With DFT (r2SCAN), we obtain for La2Pt2O5 [P4_2/m] an in-plane electron effective mass m*_ab of 1.7 m_e and an effective mass of electrons along the crystallographic c axis of 0.88 m_e.
With r²SCAN+rVV10, we obtain for SrTeS3 [P2_12_12_1] an effective mass of electrons along the crystallographic a axis of 0.42 m_e, an effective mass of electrons along the crystallographic c axis of 2.1 m_e and an electron effective mass along [010] of 4.9 m_e.